Calculated properties

4H-Ge ((11-20) in-plane biaxial strain of +1.2%) was studied in r²SCAN, where its out-of-plane strain ε⊥ for the (11-20) orientation equals -0.443 %.
A neutral native La interstitial in tetragonal LaN2 in I4/mmm (supercell of 24 atoms) was studied in LDA, where its DOS within ~0.4 eV of EF equals 0.476 states/eV per atom.
Within r²SCAN, Zr2RhIr in Cmcm is found to have a Fermi-level DOS including spin-orbit effects of 0.38 per eV per atom and a cohesive energy per atom with spin-orbit coupling (SOC) of 6.64 eV atom⁻¹.
Within r2SCAN with HSE06 band edges, Bi vacancy in rhombohedral BiAlO3 in R3c is found to have a free-to-bound emission linewidth at 300 K (electron capture in charge state -2) of 0.67 eV.
Within Boltzmann equation in r2SCAN, orthorhombic SrH2Cl4 in Fdd2 (temperature: 300) is found to have an average phonon broadening relative to mode frequency at 300 K from the BTE with the r2SCAN functional of 15.18 %.
orthorhombic HfCrP in Pnma was studied in r²SCAN, where its ΔEf equals -0.95 eV atom⁻¹.
Within r²SCAN, NaCl-type ThC is found to have a density of 10.51 g/cm^3, an energy relative to the most stable decomposition products of -2 meV atom⁻¹, a cohesive energy of 7.19 eV atom⁻¹ and a DOS at EF of 0.40 per eV per atom. Measurements on ThC (Fm-3m) find a density of 10.7 g/cm³ and a cohesive energy of 7.35 eV per atom (cubic, atomization energy from thermochemical data at 298 K).
Within HSE, monoclinic HgMn4Cl8 in C2/m is found to have a magnitude of the largest Mn magnetic moment within atomic spheres of 4.50 μB.
Within r²SCAN, monoclinic NaSnBrF2 in P21/m is found to have an effective mass of holes at an angle of 9° to [10−1] of 0.69 m0, a mh* (∥ b) of 2.4 m0 and an effective mass of holes at an angle of 20° to [101] of 5.0 m0.
Within r2SCAN+DMFT at 600 K with a fixed double counting, paramagnetic, tetragonal ScNbSi in P4/nmm is found to have a DMFT bandgap Eg in the PM phase of 0.0 eV, a m*/m_band (DMFT) of 1.03, a γ per formula unit (DMFT) of 8.5 mJ/(mol K²), a largest DMFT instantaneous on-site magnetic moment (z component) of 1.71 μB and a maximum persistent local magnetic moment along one axis in the paramagnetic state (DMFT) of 0.10 μB.
F on O's site next to a vacancy of Hf in HfZrO4 in Pc (an ordered alloy) was studied in HSE (remark: F_O–v_Hf can rearrange into a lower defect; v_Hf can rearrange into a lower defect), where its E_bind (positive = bound) for F_O^{1+} + V_Hf^{4-} -> (F_O-V_Hf)^{3-} equals 1.55 eV.
tetragonal KRb3Pt2H4 in P-4m2 was studied in ωB97X, where its theoretical energy gap equals 6.80 eV.
Within r²SCAN, a K2NiF4-type Sr2RuO4(101) slab (top layer O, then Sr and, on the other side, top layer Sr, then O) is found to have an average surface energy of the two slab faces of 1.30 J/m^2 and a mean surface stress (fxx + fyy)/2 (tension positive) of 1.1 N/m.
Within r2SCAN+rVV10, C8H12MnN10O2 in Cc is found to have a shear modulus G of 8.4 GPa, a Young's modulus E of 22.0 GPa, a Poisson's ratio of 0.31, a density of 1.74 g/cm^3, a bulk modulus under hydrostatic loading of 13.6 GPa and a universal anisotropy index (5G_V/GR + KV/KR − 6) of 3.5.
tetragonal Ta3Mn2Ag in P4/mmm was studied in PET-OMat-S (machine-learned potential), where its ΔEf equals -0.03 eV atom⁻¹.
tetragonal Na5CuN2 in I4/mmm (external pressure of 2 GPa) was studied in vdW-DF3-opt1, where its DOS within ~0.2 eV of EF equals 0.380 states/eV per atom.
Within strained cells' levels (r2SCAN, without spin-orbit coupling), tetragonal Lu2TeO6 in P42/mnm is found to have a deformation potential Ξ of the conduction band of 6.9 eV.
a monoclinic Sr2PtSbO6(100) slab in C2/m (top layer Sr, then O, from the bulk band edges) was studied in r²SCAN (remark: The ionisation energy lies outside the usual range, so it may be wrong), where its surface electron affinity χ equals 0.93 eV.
rhombohedral La2GeI2 in R-3m was studied in r2SCAN+rVV10, where its ab-plane effective electron mass equals 0.32 m0.
Within TM, Li2SrSnTe2Se2 in Fmm2 is found to have a ΔEf of -1.05 eV atom⁻¹.
CuCrZrSe4 in Imma was studied in PBEsol+DMFT at 600 K with a fixed double counting, paramagnetic, where its DMFT bandgap Eg in the PM phase equals 0.0 eV, its largest DMFT instantaneous on-site magnetic moment (z component) equals 3.52 μB and its long-time μ_loc (DMFT) equals 3.31 μB.
monoclinic CsNa2TlCl4 in P2/m was studied in AK13 (remark: doubtful), where its reciprocal of the direction-averaged inverse hole effective mass equals 2.083 m0.
P63/mmc Ti(10-10) on Pm-3m Ca3PN(110) was studied in r2SCAN+rVV10 with HSE06 band edges (remark: this method failed a lab check: a barrier's change between two metals on one substrate), where its electron injection barrier equals 0.124 eV and its hole injection barrier equals 1.49 eV.
Within r2SCAN+rVV10, Ba3Ge2P4 in C2/c is found to have an electric field gradient (EFG) Vzz at germanium nuclei of -8.51 ×10²¹ V/m², a Ge-site field-gradient asymmetry parameter of 0.99, a magnitude of CQ(Ge) of 40.3 MHz and a maximum germanium nuclear quadrupole resonance (NQR) frequency of 6.15 MHz.
orthorhombic CaLaCu2Ge4 in Amm2 was studied in r²SCAN, where its Im ε_inter at ħω = 3 eV equals 14 and its Im ε_inter at ħω = 5 eV equals 8.1.
orthorhombic Nd3Au6Sn5 in Pmmn was studied in r²SCAN, where its shortest Au–Sn bond length equals 2.66 Å, its smallest gold–gold separation d_min equals 2.89 Å, its shortest Nd–Au bond length equals 3.25 Å and its shortest Nd–Sn bond length equals 3.36 Å.
Within r²SCAN, orthorhombic CaC2O4 in Pmna is found to have a second-order elastic constant C44 of 8.1 GPa, a second-order elastic constant C55 of 26.7 GPa and a second-order elastic constant C66 of 0.7 GPa.
Within r2SCAN+rVV10, tetragonal K2TcBrCl5 in I4mm is found to have a total magnetic moment per atom of 0.00 μB/atom.
Within r²SCAN, tetragonal FeCuGa2 in P4/mmm (remark: doubtful: it relaxed to a cell whose proportions differ from the given one's by over 8%) is found to have a total magnetic moment per atom of 0.61 μB/atom.
Within r²SCAN, cubic HfNiIrAl in F-43m is found to have an Im ε_inter at ħω = 3 eV of 13 and an Im ε_inter at ħω = 5 eV of 14.
YTiNbO6 in P21/c was studied in r2SCAN shifted to the HSE06 gap, where its zero-frequency electronic refractive index equals 2.16, its electronic contribution to the dielectric constant equals 4.69, its n(589 nm) equals 2.22, its Δn(λ → ∞) equals 0.121, its birefringence at 589 nm equals 0.134 and its V-number equals 30.
monoclinic CaY2ZrN4 in P2/m was studied in r²SCAN, where its solar energy absorption of an opaque layer equals 70 %, its T_vis of a 10 nm film equals 56 %, its hyperbolic window width equals 0.00 eV and its mean ε2 over 800–2500 nm (interband only, no Drude term) equals 3.1.